Computed values

Rb2MoBr5Cl (Fmm2) / r²SCAN+U+rVV10 / quadrupole coupling size (Mo): 7.13 MHz / highest NQR line (Mo): 2.12 MHz / field gradient Vzz (Cl): 10.6 ×10²¹ V/m² / field gradient's asymmetry (Cl): 0.64 / quadrupole coupling size (Cl): 20.9 MHz / highest NQR line (Cl): 11.2 MHz
Zr2Mn3Ga intermetallic (P6_3/mmc, no. 194) / r2SCAN / quadrupole coupling size (Mn): 24.1 MHz / highest NQR line (Mn): 6.82 MHz / field gradient Vzz (Ga): -2.04 ×10²¹ V/m² / field gradient's asymmetry (Ga): 0.10 / quadrupole coupling size (Ga): 8.44 MHz / highest NQR line (Ga): 4.23 MHz
Rb3NaCe3S8 (R-3m) / r²SCAN+rVV10 / quadrupole coupling size (Na): 1.13 MHz / highest NQR line (Na): 0.566 MHz / field gradient Vzz (Ce): 11.9 ×10²¹ V/m² / field gradient's asymmetry (Ce): 0.20
Bi2ZnTiO6 (bismuth zinc titanium oxide) (Amm2, no. 38) / r2SCAN / quadrupole coupling size (Zn): 18.4 MHz / highest NQR line (Zn): 4.97 MHz / field gradient Vzz (Ti): 6.14 ×10²¹ V/m² / field gradient's asymmetry (Ti): 0.63 / quadrupole coupling size (Ti): 36.7 MHz / highest NQR line (Ti): 7.52 MHz
wurtz-stannite AgCd2GaSe4 (Pmn2_1, no. 31) / r²SCAN+rVV10 / quadrupole coupling size (Ga): 1.51 MHz / highest NQR line (Ga): 0.830 MHz
CaCuSn3 intermetallic (Cmmm, no. 65) / r2SCAN / quadrupole coupling size (Cu): 10.1 MHz / highest NQR line (Cu): 5.14 MHz
CaPt2GaGe (calcium platinum gallium germanide) (P4/nmm, no. 129) / r2SCAN / quadrupole coupling size (Ga): 13.4 MHz / highest NQR line (Ga): 6.72 MHz / field gradient Vzz (Ge): -4.05 ×10²¹ V/m² / field gradient's asymmetry (Ge): 0.00 / quadrupole coupling size (Ge): 19.2 MHz / highest NQR line (Ge): 3.20 MHz
La2TiIr4Ga3 (P-4m2) / r2SCAN / quadrupole coupling size (Ti): 4.45 MHz / highest NQR line (Ti): 0.953 MHz
Zr2PdAl6 intermetallic (P-3m1, no. 164) / r2SCAN / quadrupole coupling size (Pd): 40.6 MHz / highest NQR line (Pd): 12.2 MHz / field gradient Vzz (Al): 0.63 ×10²¹ V/m² / field gradient's asymmetry (Al): 0.85 / quadrupole coupling size (Al): 2.24 MHz / highest NQR line (Al): 0.606 MHz
Cs2CoFeSe4 (cesium cobalt iron selenide) (Fddd, no. 70) / r²SCAN+rVV10 / quadrupole coupling size (Co): 125 MHz / highest NQR line (Co): 25.0 MHz / field gradient Vzz (Fe): -1.48 ×10²¹ V/m² / field gradient's asymmetry (Fe): 0.14 / field gradient Vzz (Se): -9.79 ×10²¹ V/m² / field gradient's asymmetry (Se): 0.53
MnPd2Sn4 (R-3m) / r2SCAN / quadrupole coupling size (Pd): 20.5 MHz / highest NQR line (Pd): 6.14 MHz
KLiSe (potassium lithium selenide) (P4/nmm, no. 129) / r2SCAN / quadrupole coupling size (Li): 0.058 MHz / highest NQR line (Li): 0.029 MHz / field gradient Vzz (Se): 1.47 ×10²¹ V/m² / field gradient's asymmetry (Se): 0.00
KCu2VBr8 (potassium copper vanadium bromide) (P-1, no. 2) / r²SCAN+rVV10 / quadrupole coupling size (Cu): 37.0 MHz / highest NQR line (Cu): 19.1 MHz / field gradient Vzz (V): 5.28 ×10²¹ V/m² / field gradient's asymmetry (V): 0.42 / quadrupole coupling size (V): 6.64 MHz / highest NQR line (V): 1.40 MHz
Sc6HfAl (P4/mmm) / r2SCAN / quadrupole coupling size (Al): 3.81 MHz / highest NQR line (Al): 1.14 MHz
K2NiRh2O6 (potassium nickel rhodium oxide) (C2/m, no. 12) / r²SCAN+U / quadrupole coupling size (Ni): 8.25 MHz / highest NQR line (Ni): 4.13 MHz / field gradient Vzz (Rh): -12.9 ×10²¹ V/m² / field gradient's asymmetry (Rh): 0.20
KLiPdF5 (C2/c) / r2SCAN / quadrupole coupling size (Li): 0.070 MHz / highest NQR line (Li): 0.036 MHz
CaRu4B4 (P42/n) / r2SCAN / quadrupole coupling size (Ru): 129 MHz / highest NQR line (Ru): 38.4 MHz / field gradient Vzz (B): 1.44 ×10²¹ V/m² / field gradient's asymmetry (B): 0.41 / quadrupole coupling size (B): 1.41 MHz / highest NQR line (B): 0.724 MHz
BaCa2WN4 (barium calcium tungsten nitride) (Pmn2_1, no. 31) / r2SCAN / quadrupole coupling size (Ca): 1.81 MHz / highest NQR line (Ca): 0.373 MHz / field gradient Vzz (W): 11.4 ×10²¹ V/m² / field gradient's asymmetry (W): 0.14
LaAuSbS (R-3m, no. 166) / r²SCAN+rVV10 / quadrupole coupling size (Sb): 250 MHz / highest NQR line (Sb): 74.9 MHz / field gradient Vzz (S): 0.47 ×10²¹ V/m² / field gradient's asymmetry (S): 0.00 / quadrupole coupling size (S): 0.795 MHz / highest NQR line (S): 0.397 MHz
Ir2MnGa intermetallic (P4/mmm, no. 123) / r2SCAN / quadrupole coupling size (Ga): 9.27 MHz / highest NQR line (Ga): 4.91 MHz
Rb2Co(H2P2O7)2·2H2O (P-1, no. 2) / r²SCAN+U / quadrupole coupling size (Co): 92.8 MHz / highest NQR line (Co): 18.1 MHz
C16H13Cl2N3S (C2/c, no. 15) / r²SCAN+rVV10 / quadrupole coupling size (Cl): 71.2 MHz / highest NQR line (Cl): 35.7 MHz
CaAu6Ge2 (calcium gold germanide) (P4/mmm, no. 123) / r2SCAN / quadrupole coupling size (Ge): 20.6 MHz / highest NQR line (Ge): 3.43 MHz
Nb3MoS6 (niobium molybdenum sulfide) (P6_322, no. 182) / r2SCAN / quadrupole coupling size (S): 3.94 MHz / highest NQR line (S): 2.01 MHz
KLiZn2Cl6 (potassium lithium zinc chloride) (C2/c, no. 15) / r²SCAN+rVV10 / quadrupole coupling size (Li): 0.070 MHz / highest NQR line (Li): 0.036 MHz / field gradient Vzz (Zn): -2.75 ×10²¹ V/m² / field gradient's asymmetry (Zn): 0.86 / quadrupole coupling size (Zn): 8.13 MHz / highest NQR line (Zn): 2.20 MHz
CsLuCoSe3 (Cmcm) / r²SCAN+rVV10 / quadrupole coupling size (Lu): 633 MHz / highest NQR line (Lu): 135 MHz / field gradient Vzz (Co): 1.18 ×10²¹ V/m² / field gradient's asymmetry (Co): 0.95 / quadrupole coupling size (Co): 12.0 MHz / highest NQR line (Co): 2.33 MHz
BaMgTiF7 (P21/c) / r²SCAN+U / quadrupole coupling size (Mg): 4.03 MHz / highest NQR line (Mg): 1.19 MHz / field gradient Vzz (Ti): 6.33 ×10²¹ V/m² / field gradient's asymmetry (Ti): 0.10 / quadrupole coupling size (Ti): 37.8 MHz / highest NQR line (Ti): 8.09 MHz
Cu2ZnSnS4 (copper zinc tin sulfide) (P-42m, no. 111) / r2SCAN / quadrupole coupling size (Zn): 1.06 MHz / highest NQR line (Zn): 0.318 MHz / field gradient Vzz (Sn): 1.47 ×10²¹ V/m² / field gradient's asymmetry (Sn): 0.00 / field gradient Vzz (S): 10.9 ×10²¹ V/m² / field gradient's asymmetry (S): 0.35
Ta2Nb2C3 (C2/m) / r2SCAN / quadrupole coupling size (Nb): 37.8 MHz / highest NQR line (Nb): 6.30 MHz
Zr2Co2Si (zirconium cobalt silicide) (C2/c, no. 15) / r2SCAN / quadrupole coupling size (Co): 26.4 MHz / highest NQR line (Co): 5.59 MHz / field gradient Vzz (Si): -2.39 ×10²¹ V/m² / field gradient's asymmetry (Si): 0.14
SrCaCu2Ga2 intermetallic (P-3m1, no. 164) / r2SCAN / quadrupole coupling size (Ca): 0.067 MHz / highest NQR line (Ca): 0.014 MHz / field gradient Vzz (Cu): 4.41 ×10²¹ V/m² / field gradient's asymmetry (Cu): 0.00 / quadrupole coupling size (Cu): 23.4 MHz / highest NQR line (Cu): 11.7 MHz
VRuRhGa intermetallic (P4mm, no. 99) / r2SCAN / quadrupole coupling size (Ga): 11.8 MHz / highest NQR line (Ga): 5.92 MHz